Sr2GeSe2S2 in P21/m / r2SCAN+rVV10 / square root of the per-axis mean-square displacement (MSD) of Sr at 0 K: 0.048 Å / square root of the per-axis mean-square displacement (MSD) of Ge at 0 K: 0.041 Å / square root of the per-axis mean-square displacement (MSD) of Se at 0 K: 0.052 Å / square root of the per-axis mean-square displacement (MSD) of S at 0 K: 0.054 Å
tetragonal La2Ni4ZnSb3 in P-4m2 / r²SCAN / ρλ along the worst axis: 32.3 ×10⁻¹⁶ Ω m²
orthorhombic PbUO4 in Pbcm / r²SCAN / volume: 15.3 Å3/atom
C18H32CuN2O8P2 in P-1 / r2SCAN+rVV10 shifted to the HSE06 gap / lowest photon energy with direct absorption coefficient α_dir ≥ 1 μm⁻¹: 4.84 eV / calculated absorption onset energy minus bandgap: 1.14 eV / lowest photon energy with direct absorption coefficient α_dir ≥ 10 μm⁻¹: 5.22 eV / coefficient of direct absorption for 589 nm light: 0.00 per μm / ideal solar cell efficiency η (thickness L = 0.5 μm, direct absorption): 0.0 %
orthorhombic MgHf2N3 in Pnma / r²SCAN / zz component of the Mg electric-field-gradient tensor in its principal axis system: -0.32 ×10²¹ V/m² / EFG asymmetry (Mg): 0.70 / size of the Mg NMR quadrupolar coupling C_Q: 1.54 MHz / frequency of the uppermost Mg NQR line: 0.430 MHz
tetragonal Sr2GaNbO6(100) surface in I4/m / r²SCAN / surface IP: 6.36 eV
monoclinic Rb3KZn2Sn2 in Pm / r²SCAN / electron band mass: 0.87 m0
trigonal ScAu3Zn2 in P-3m1 / r²SCAN / volume: 16.9 Å3/atom